DFT results

crystal & space group & system & method & formation energy [eV/atom] & experiment \\
\hline
intermetallic CuNi5Al2 & I4/mmm, no. 139 & - & LDA & -0.5 & - \\
intermetallic VMoIrCu & Pmmm, no. 47 & - & r2SCAN+SOC & -0.1 & - \\
barium manganese nitride Ba3MnN3 & P63/m, no. 176 & - & r2SCAN & -0.8 & - \\
potassium lithium cadmium fluoride K3LiCd2F9 & P-3m1, no. 164 & - & r2SCAN & -2.6 & - \\
intermetallic Ca2MgHgBi4 & I-4m2, no. 119 & - & r2SCAN & -0.5 & - \\
intermetallic Ba3SrCa4Sn4 & Pm, no. 6 & - & PET-OMat-S (machine-learned potential) & -0.7 & - \\
bismuth copper oxide Bi2Cu3O8 & P21/c, no. 14 & - & r2SCAN & -0.8 & - \\
scandium zinc germanide Sc2ZnGe2 & P4/mbm, no. 127 & - & r2SCAN & -0.7 & - \\
ScGeSbTe4 & Pnma, no. 62 & - & r2SCAN & -0.5 & - \\
Zn2SiO5 & Imm2 & - & r2SCAN & -1.9 & - \\
tetragonal zinc phosphide & - & - & optB86b-vdW & -0.2 & formation enthalpy -0.3296 eV/atom (298 K, relative to white phosphorus) \\
TlSe-type KInS2 & - & - & r2SCAN+SOC & -1.2 & - \\
intermetallic Hf3PtCu2 & P-3m1, no. 164 & - & r2SCAN & -0.4 & - \\
manganese vanadium fluoride Mn2VF6 & P-31m, no. 162 & - & r2SCAN+U & -2.9 & - \\
rubidium potassium silver arsenide RbKAgAs & P21/m, no. 11 & - & optB86b-vdW & -0.4 & - \\
strontium copper oxychloride & I4/mmm, no. 139 & - & r2SCAN+rVV10 & -2.5 & - \\
Pb4SnSe2Te3 & R3m, no. 160 & - & HSE06 & -0.5 & - \\
intermetallic Ni2Ga & P63/mmc, no. 194 & - & r2SCAN & -0.3 & - \\
K4NaCuO2Se & P4/mmm, no. 123 & - & r2SCAN+rVV10 & -1.2 & - \\
zinc hafnium nitride Zn4HfN4 & C2/m, no. 12 & ISPIN = 1 & r2SCAN & -0.5 & - \\
calcium mercury oxide Ca4HgO5 & I4/m, no. 87 & - & LAK & -2.7 & - \\
lanthanum rhodium aluminum silicide La2Rh4AlSi3 & P-4m2, no. 115 & - & r2SCAN & -1.1 & - \\
Al7As5Sb2 & I-4m2 & - & AM05 & -0.3 & - \\
intermetallic YSc2Ag & Pnma, no. 62 & - & r2SCAN & -0.1 & - \\